- tetragonal Cu3NiYLu5 (space group #99): DFT-r2SCAN (remark: the magnetic order is undecided) energy change from FM to the most stable non-FM ordering -1 meV per magnetic atom
- orthorhombic Cs3CoO5 (space group #46): r²SCAN+U crystal density 3.75 g/cc, energy relative to the most stable decomposition products 27 meV per atom